Computed values

compound	space group	system	method	remark	surface energy [J m⁻²]
ScSn2	P6222	(10-10) surface	r²SCAN	-	0.77
SrTi2O5	Pnma	(111) surface	r²SCAN	-	0.94
K2BeSe2(1 3 0) surface	#72	-	r²SCAN	-	0.26
Fe3NiN	Pm-3m	(111) surface, ending in half a plane of N over Fe3Ni	r²SCAN	-	1.99
PdGaAl	F-43m	(331) surface	r²SCAN	-	1.23
V4SiSb2(1 0 1) surface	#140	8.4 Å slab	WC	doubtful: it includes the strain energy of another functional's geometry	1.75
ZnTa2N4(1 1 0) surface	#227	terminated by a half layer of Ta, with N beneath	r²SCAN	-	1.93
Co2PtNi2Al5(1 1 0) surface	#123	8.0 Å slab	MACE-MPA-0 (machine-learned potential)	-	1.57
manganese orthogermanate (Mn2GeO4)	#55	(1 0 1) facet	r2SCAN+U	-	1.01
Mg4CdTe5(11-20) surface	#160	9.1 Å slab	SCAN	doubtful: it includes the strain energy of another functional's geometry	0.36
Ag3Cu4(11-20) surface	#166	6.8 Å slab	mBEEF	doubtful: it includes the strain energy of another functional's geometry	0.93
MgTiAu4(1 0 1) surface	#123	12.7 Å slab	HSE06	doubtful: it includes the strain energy of another functional's geometry	1.52
LiNi4O8(1 0 0) surface	#216	-	r²SCAN	-	0.87
LiBC2O6(0 0 1) surface	#5	-	r²SCAN	-	0.48
Ba3Cd2Sc2As2O5(1 0 3) surface	#139	-	r²SCAN	-	0.80
LaCoPdSb2(1 1 0) surface	#129	9.0 Å slab	HSE12s	doubtful: it includes the strain energy of another functional's geometry	1.04